DFT results

We ran AM05 on MgInAlSe4 (I-4) and found that its mean electron mass is 0.20 m_e.
When lanthanum zirconium oxide (C2/m) is calculated with DFT-r2SCAN, the mean electron mass is 0.56 m_e.
We ran r2SCAN+rVV10 on Rb6Ba4Cu12Se13 (Im-3) and found that its mean electron mass is 0.22 m_e.
When K₃B₅O₈(OH)₂ (Fdd2) is calculated with DFT-r2SCAN, the mean electron mass is 0.59 m_e.
When hafnium trisulphide (P2₁/m) is calculated with GLLB-SC, the mean electron mass is 0.63 m_e.
When Cs₂Rb₂K₄Pd₃PtTe₈ (P1) is calculated with DFT-PBEsol (remark: doubtful), the mean electron mass is 0.46 m_e.
When cesium gallium selenide (CsGaSe₂) (C2/c) is calculated with DFT-r2SCAN (remark: doubtful), the mean electron mass is 0.69 m_e.
We ran r2SCAN+U on iron vanadium oxide (FeV₂O₅) (Cmcm) and found that its mean electron mass is 4.80 m_e.
We ran DFT-r2SCAN on actinium rhenium oxide (Ac₂ReO₅) (I4/m) and found that its mean electron mass is 8.30 m_e.
We ran r2SCAN+rVV10 on 2H-tantalum(IV) selenide (P6₃/mmc) and found that its mean electron mass is 2.00 m_e.
We ran DFT-r2SCAN on Au2CdGeS3Se (Cm) and found that its mean electron mass is 0.37 m_e.
We ran r2SCAN+U on Na₅LiFe₂(CO₃)₂(PO₄)₂ (Pm) and found that its mean electron mass is 9.40 m_e.
When cesium tantalum niobium nitride (Cs₄TaNb₃N₈) (P-4) is calculated with TASK, the mean electron mass is 0.42 m_e.
When CuRuBr6 (C2/m) is calculated with r2SCAN+rVV10, the mean electron mass is 1.80 m_e.
We ran MS2 on Ga2Se2Te (I41md) (-1% biaxial strain in the (100) plane) (remark: doubtful) and found that its mean electron mass is 0.39 m_e.
When TbSb₂O₄Cl (P4/mmm) is calculated with DFT-r2SCAN, the mean electron mass is 0.30 m_e.